1. NiRh₅Zn₂B₂ [P4/mbm]: r²SCAN number of electrons in occupied 2p states per B atom 2.4, barycentre of the filled part of the B 2p band referenced to the Fermi energy -4.90 eV
2. Ga₃O₃(PO₄) [R3m]: r²SCAN specific heat capacity at constant volume cV (T = 298 K) 0.531 kJ/(kg K)
3. NaCd2AlF8 [Cmmm]: r²SCAN + spin-orbit coupling spin splitting ΔEVB 0.00 meV, valence-band spin-splitting strength αv 0.00 eV Å, spin-splitting energy ΔE (CB) 0.00 meV, k-linear conduction-band spin-splitting coefficient 0.00 eV Å
4. Hf₅Ru₆Sb [Immm]: r²SCAN plasma energy 2.84 eV, vF,rms 3.49 ×10⁵ m/s, ρλ 23.4 ×10⁻¹⁶ Ω m², minimum unscreened plasma frequency 2.23 eV, ωp,max 3.27 eV, resistivity scaling figure of merit ρλ for the best axis 17.4 ×10⁻¹⁶ Ω m²
5. NaV6O11 [Cmc21]: r²SCAN+U saturation magnetic polarisation Js 0.56 T
6. ScVO₄ [C2/m]: WC (remark: doubtful) harmonic mean of the directional hole effective masses 2.928 m_0
7. La₆Ru₂PdBr₃ [C2/m]: r²SCAN+rVV10 position of the reflectivity dip 520 nm, reflectance at the dip 35 %
8. Ta₂Mo [I4/mmm]: RPBE (remark: +3.23 eV on another face) RPBE adsorption energy of C relative to that of O 2.21 eV
9. AgNi₄S₈ [F4̄3m]: r²SCAN magnetic moment 0.1 μ_B/atom
10. monoclinic HfO2 [P21/c], S on O's site next to interstitial O: PBE0 (remark: S_O–O_i(+2) has rearranged away from the named sites) E_bind (positive if bound) for S_O²⁺ + Oᵢ⁰ ⇌ (S_O–Oᵢ)²⁺ 3.77 eV
11. SrIrAl [P4/nmm]: r²SCAN average volume per atom 23 Å³/atom
12. hexagonal LiNbO₂(0001) on a tetragonal MgF₂(110) substrate, lattice match 2: r²SCAN+rVV10 work of interfacial separation 0.483 J m-2, shortest interatomic distance across the interface 1.82 Å, potential step due to the interface dipole -1.15 eV
13. MgHg₃Se₄ [P4̄3m], Mg-site Ni (Ni_Mg): r²SCAN+rVV10 with HSE06 band edges emission linewidth at 300 K for electron capture by the +1 charge state 0.26 eV
14. LaCrAl4 [Pmma]: r²SCAN + spin-orbit coupling magnetocrystalline anisotropy coefficient 0.091 MJ/m³, MCA energy 0.066 meV per magnetic atom, anisotropy field 0.84 T, magnetic hardness parameter κ 1.25, theoretical maximum energy product 15 kJ/m³, spin magnetization μ₀M 0.27 T
15. alpha-Mg₂P₂O₇: r²SCAN ∂Eg/∂p 53.5 meV/GPa, calculated dE_g/d ln V -6.23 eV, calculated change in the smallest direct energy gap per unit volumetric strain -6.02 eV, bulk modulus (K) 116 GPa
16. KAuCO₃ [Ibca]: r²SCAN electron effective mass along the c axis 1.1 m_0, electron effective mass along the b axis 2.2 m_0, electron effective mass along the a axis 4.9 m_0
17. PdPtTeO6 [P-31c]: r²SCAN Pd-site μ_spin magnitude (incl. SOC) 1.29 μ_B
18. CoPd2Pt5 [I4/mmm]: r²SCAN bulk modulus B0 234 GPa
19. inverse Heusler Fe₂CoSi [F4̄3m]: r²SCAN0 Fe spin moment 3.18 μ_B, Co spin moment 1.80 μ_B
20. Ag2MgGeS4 [Pmn21], electrons: HSE06 + spin-orbit coupling thermoelectric power at 300 K and a carrier density of 1e+18 cm⁻³ -313 uV/K, thermoelectric power at 300 K and a carrier density of 1e+19 cm⁻³ -136 uV/K, thermoelectric power at 300 K and a carrier density of 1e+20 cm⁻³ -37 uV/K
21. AgZn₃F₈ [Cm]: r²SCAN shifted to the HSE06 gap calculated absorption onset relative to the band gap 0.20 eV, photon energy hν at the 10 per micron onset of direct absorption 2.58 eV, α_direct at λ = 589 nm 0.00 per μm, theoretical maximum power conversion efficiency of a 0.5 μm thick solar cell from direct absorption 10.5 %
22. SrNiBr₆ [R3̄m], in the RaNiBr₆ lattice: HSE06 (remark: doubtful) calculated energy gap 0.7 eV
23. PbGa₂Se₂S₂ [Cccm]: r²SCAN+rVV10 electron effective mass along the c axis 0.31 m_0, electron effective mass along the a axis 0.38 m_0, electron effective mass along the b axis 0.72 m_0
24. PbSiO4 [P-421m], on the lattice of SnSiO4: HSE06 calculated min. direct gap 2.598 eV